First-principles data

[r2SCAN] FeP3 (P-1, triclinic): formation enthalpy = -0.36 eV/atom